First-principles data

r²SCAN+U run on CuNiPdO₄ (Imma) finished: volume per atom = 11 Å3/atom
PBEsol+SOC run on Lu2C (P-3m1) finished: average DOS within approximately ±0.2 eV of the Fermi level = 0.772 states/eV per atom, Fermi-surface average of vF = 2.274 10⁵ m/s
r²SCAN run on LaYNi₂Si₄ (Amm2) finished: interband part of Im ε(ω) at a photon energy of 0.5 eV = 44, interband part of Im ε(ω) at a photon energy of 0.75 eV = 22, interband part of Im ε(ω) at a photon energy of 1 eV = 18, interband part of Im ε(ω) at a photon energy of 1.25 eV = 19, interband part of Im ε(ω) at a photon energy of 1.5 eV = 18, interband part of Im ε(ω) at a photon energy of 2 eV = 17
r²SCAN run on V₅Pd (Cmmm), uniaxial [001] strain of -2.25% finished: lowest Γ-point phonon frequency excluding acoustic modes (imaginary reported as negative) = 139.3 cm⁻¹
SevenNet-0 (machine-learned potential) run on K2CuAuCl6 (I4/mmm), +0.5% biaxial strain in the (001) plane finished: volume per atom = 27 Å3/atom
r²SCAN run on interface between RhBi and ZnO(0001) finished: areal energy density of the interface = 1.26 J/m^2
MS2 run on SrCa4MgO6 (C2/m) finished: strong-absorption onset (α = 10 μm⁻¹) = 4.618 eV, reflectance at 589 nm = 10.26 %, optical constant n at 589 nm = 1.943, extinction coefficient k at 589 nm = 0.000, optical constant n at 193 nm = 2.138, extinction coefficient k at 193 nm = 0.701
r²SCAN+rVV10 run on K2Y2ZrSe6 (C2/m) finished: elastic constant C46 = 6.9 GPa